First-principles data

HSE06 with spin–orbit coupling gives the junction between ZnSe and Mg<sub>0.0625</sub>Zn<sub>0.9375</sub>Se, strained to GaAs (001) an electron barrier from the first layer into the second of 0.00320 eV, a hole barrier from the first layer into the second of 0.0491 eV, a theoretical first layer's gap of 2.32 eV and a theoretical second layer's gap of 2.37 eV.

r²SCAN gives the (0001) surface of RuRh4 (space group R-3m) a surface energy of 2.2 J/m².

EAM (force field) predicts that AgCo<sub>2</sub> (space group I4/mmm, no. 139) has a bulk modulus of 152 GPa.

r²SCAN predicts that B2 ZrRu (space group Pm-3m) has a shear modulus of 88.6 GPa, a Young's modulus of 231 GPa, a Poisson ratio of 0.30, a density of 9.22 g/cm³, a hydrostatic bulk modulus of 193 GPa and a universal anisotropy index of 0.45.

r²SCAN predicts that Ga<sub>4</sub>La<sub>2</sub>Pd<sub>3</sub>Rh (space group P-4m2, no. 115) has a formation energy of -0.9 eV per atom.

r²SCAN gives a random alloy of Ni0.746Rh0.254 (space group Fm-3m) a mixing energy of 17.3 meV/atom, an interaction parameter of 0.091 eV per shared site, a net spin moment of 0.82 μB/atom, a density of 10.06 g/cm³ and a volume above Vegard's law of 2.3 %.

HSE06 gives Al on Zn's site next to a vacancy of O in wurtzite ZnO (space group P63mc) a net spin moment (charge +3) of 0 μB and a net spin moment (charge +1) of 0 μB.

r²SCAN predicts that Hf<sub>5</sub>N<sub>6</sub>Ta (space group C2/m, no. 12) has a bulk modulus of 291 GPa.

r²SCAN predicts that Co<sub>3</sub>Ti<sub>4</sub>Zn (space group Pmmm, no. 47) has a states at the Fermi level of 0.60 per eV per atom.

r²SCAN predicts that Ruddlesden-Popper O<sub>4</sub>Sr<sub>2</sub>Zr (space group I4/mmm, no. 139) has an electronic permittivity of 3.88, a refractive index of 1.97, a birefringence of 0.026, a reflectance below the gap of 0.107, an electronic polarisability of 12.7 Å³ per formula unit and a highest polar longitudinal frequency of 738 cm-1.

HSE06 predicts that Cd at the Ta position in amorphous Ta<sub>2</sub>O<sub>5</sub> (mean over sites) (remark: this method missed its lab check; a learned potential made the glass; only 2 of 6 sites gave a value) has a vertical level above valence band (charge -3 to -2) of 0.44 eV and a vertical level below conduction band (charge -3 to -2) of 4.43 eV.

r²SCAN predicts that Y6IrO12 (space group R-3) has a mean electron effective mass of 29.00 electron masses.

HSE06 predicts that the Ge–vacancy pair moving on the Al sublattice in Al<sub>2</sub>O<sub>3</sub> (corundum, 2- charge state) (remark: this method missed its lab check) has a migration barrier (within the (0 0 1) plane) of 2.35 eV.

r²SCAN gives La<sub>2</sub>Pd<sub>3</sub>SnZn<sub>4</sub> (space group P-4m2, no. 115) a volume of 20 Å³ per atom.

r²SCAN predicts that LaMn2Ni3 (space group P6/mmm) has an interband ε2 (0.5 eV) of 42, an interband ε2 (0.75 eV) of 41, an interband ε2 (1 eV) of 35, an interband ε2 (1.25 eV) of 30, an interband ε2 (1.5 eV) of 27 and an interband ε2 (2 eV) of 21.

r²SCAN gives IrMo<sub>2</sub>Ta<sub>3</sub> (space group Cmmm, no. 65) a states at the Fermi level per eV per atom of its element (Ta 5d) of 0.23, a states at the Fermi level per eV per atom of its element (Mo 4d) of 0.35 and a states at the Fermi level per eV per atom of its element (Ir 5d) of 0.36.

r2SCAN+rVV10 gives Ca<sub>2</sub>CeP<sub>4</sub>Th (space group P2/m, no. 10) a mean electron effective mass of 11.00 electron masses.

r²SCAN gives BaBiGaO<sub>4</sub> (space group P2<sub>1</sub>/m, no. 11) a vibrational free energy (50 K) of 52 meV/atom, a vibrational free energy (100 K) of 48 meV/atom, a vibrational free energy (200 K) of 32 meV/atom, a vibrational free energy (298 K) of 7 meV/atom, a vibrational free energy (600 K) of -109 meV/atom and a vibrational free energy (1000 K) of -318 meV/atom.

r2SCAN+rVV10 gives ErLi<sub>3</sub>Te<sub>6</sub>Y<sub>2</sub> (space group C2/m, no. 12) a distance to the next valence band of 0.00 eV.

r2SCAN+rVV10 predicts that AuTeSe (space group P3m1) has an absorption of a small sphere in water (400 to 700 nm) of 15 μm²/μm³ and an absorption of a small sphere in water (700 to 1350 nm) of 1.4 μm²/μm³.

HSE06+D3 predicts that AuGa<sub>2</sub> (space group Fm-3m, no. 225) has a formation energy of -0.2 eV per atom.

r²SCAN predicts that the (101) surface of Ca<sub>2</sub>Ga<sub>3</sub>Rh<sub>4</sub>Zn (space group P-4m2, no. 115) (terminated by a half layer of Ca over RhGa) has a work function of 3.4 eV.

GGA-PBEsol predicts that Cd<sub>2</sub>Cu<sub>2</sub>MgO<sub>5</sub> (space group Cm, no. 8) (remark: not the ground state) has a volume of 12 Å³ per atom.

r2SCAN+U predicts that CoCrO4 (space group Cmcm) has a rms displacement along one axis at 0 K (Co) of 0.042 Å, a rms displacement along one axis at 0 K (Cr) of 0.038 Å and a rms displacement along one axis at 0 K (O) of 0.059 Å.